First-principles data

Task: estimate the MACE-MPA-0 (machine-learned potential) result for ordered Cd0.5Zn0.5Te [R3m].
Answer: cell volume V (hexagonal axes) 797.2 Å³ and number of atoms in the cell 24

Task: estimate the r2SCAN+U result for Li2Fe4O7 [P21].
Answer: cell volume V (26 atoms) 322.9 Å³ and volume per atom 12.42 Å³

Task: estimate the r2SCAN meta-GGA result for CaSn(CO3)2 [P21/c].
Answer: cell volume V (80 atoms) 1017 Å³ and volume per atom 12.71 Å³

Task: estimate the r2SCAN meta-GGA result for SnGe2N4 [Fd-3m].
Answer: cell volume V 616.0 Å³, number of formula units Z 8 and volume per atom 11.00 Å³

Q: What does GFN1-xTB (tight binding) give for Ga2PAs [F-43m]?
A: The cell volume V is 1483 Å³ and the number of formula units Z is 16.

Task: estimate the r2SCAN-L result for ScCuSn [P63mc].
Answer: cell volume V 115.4 Å³ and number of formula units Z 2

Q: What does DFT (PBEsol) give for InB3P3As [Cm]?
A: The cell volume V (16 atoms) is 242.6 Å³.

Task: estimate the PET-MAD-S 1.6 (machine-learned potential) result for Ge2Si [I-4m2].
Answer: cell volume V 262.6 Å³, number of formula units Z 4 and volume per atom 21.88 Å³

Task: estimate the HISS result for NiAs-type NbS [P63/mmc].
Answer: cell volume V (4 atoms) 60.71 Å³

Task: estimate the r2SCAN meta-GGA result for AgBiSCl2 [Cmcm].
Answer: cell volume V 486.8 Å³ and number of formula units Z 4

Q: What does r2SCAN+rVV10 give for YTeBr [Pnma]?
A: The cell volume V (12 atoms) is 375.5 Å³ and the volume per atom is 31.29 Å³.

Q: What does r2SCAN meta-GGA give for Ni3FeS4 [C2/m]?
A: The cell volume V (16 atoms) is 229.8 Å³.

Task: estimate the r2SCAN meta-GGA result for Co2PdPtSi2 [P4mm].
Answer: cell volume V 75.24 Å³ and number of formula units Z 1

Task: estimate the DFT (PBEsol) result for CaO2 [Cmcm].
Answer: cell volume V (Z = 4) 166.8 Å³

Q: What does r2SCAN+rVV10 give for Li4Ba5Cd2S9 [R-3m]?
A: The cell volume V (hexagonal axes, Z = 3) is 1552 Å³.

Q: What does r2SCAN meta-GGA give for SrCrTeO6 [P312]?
A: The cell volume V (9 atoms) is 122.4 Å³ and the volume per atom is 13.60 Å³.